First-principles data

| Compound | Space group | Functional | Result |
|---|---|---|---|
| Ca2Au2In | P4/mbm, no. 127 | r²SCAN | bare intraband plasma frequency ħω_p 4.86 eV; first (lowest) plasmon energy 10.67 eV; −Re(ε)/Im(ε) at a wavelength of 633 nm 0.58; solar absorptance of an opaque sample 32 %; T_lum (film thickness 10 nm) 36 %; width of the energy range where the principal components of Re ε differ in sign 0.00 eV |
| Ni8Ge2As | Immm, no. 71 | r²SCAN | bare intraband plasma frequency ħω_p 3.42 eV; smallest principal value of unscreened ħω_p 2.76 eV; first (lowest) plasmon energy 18.39 eV; −Re(ε)/Im(ε) at a wavelength of 633 nm 0.48; solar absorptance of an opaque sample 38 %; T_lum (film thickness 10 nm) 31 % |
| NbCu2 | P6/mmm, no. 191 | r²SCAN | bare intraband plasma frequency ħω_p 4.83 eV; smallest principal value of unscreened ħω_p 2.56 eV; first (lowest) plasmon energy 15.64 eV; −Re(ε)/Im(ε) at a wavelength of 633 nm 0.09; solar absorptance of an opaque sample 37 %; T_lum (film thickness 10 nm) 10 % |
| Hf3Ag2In3 | Immm, no. 71 | r²SCAN | bare intraband plasma frequency ħω_p 3.62 eV; smallest principal value of unscreened ħω_p 2.74 eV; first (lowest) plasmon energy 12.62 eV; solar absorptance of an opaque sample 44 %; T_lum (film thickness 10 nm) 21 %; width of the energy range where the principal components of Re ε differ in sign 0.00 eV |
| Ni2PdCu | P4/mmm, no. 123 | r²SCAN | bare intraband plasma frequency ħω_p 6.43 eV; −Re(ε)/Im(ε) at a wavelength of 633 nm 0.63; solar absorptance of an opaque sample 29 %; T_lum (film thickness 10 nm) 26 %; width of the energy range where the principal components of Re ε differ in sign 0.00 eV; mean interband ε″ (800–2500 nm) 39 |
| Sc3NiGa3 | C2/m, no. 12 | r²SCAN | bare intraband plasma frequency ħω_p 2.82 eV; smallest principal value of unscreened ħω_p 1.78 eV; first (lowest) plasmon energy 14.26 eV; −Re(ε)/Im(ε) at a wavelength of 633 nm 0.04; solar absorptance of an opaque sample 44 %; T_lum (film thickness 10 nm) 31 % |
| ScHf4N4 | I4/m, no. 87 | r²SCAN | bare intraband plasma frequency ħω_p 4.25 eV; smallest principal value of unscreened ħω_p 3.94 eV; first (lowest) plasmon energy 18.89 eV; −Re(ε)/Im(ε) at a wavelength of 633 nm 0.35; solar absorptance of an opaque sample 37 %; T_lum (film thickness 10 nm) 25 % |
| Y3Pt12Sn | P4/mmm | r²SCAN | bare intraband plasma frequency ħω_p 3.51 eV; smallest principal value of unscreened ħω_p 2.85 eV; first (lowest) plasmon energy 12.91 eV; solar absorptance of an opaque sample 43 %; T_lum (film thickness 10 nm) 14 %; width of the energy range where the principal components of Re ε differ in sign 0.00 eV |